At the the relaxation of a second structure type (r2SCAN) level, hexagonal LaPtSb in P63/mmc shows a DFT energy gap shift ΔEg on adopting the C1_b (half-Heusler) structure of 0.30 eV and a relative change in volume on going to the half-Heusler phase of 4.2 %.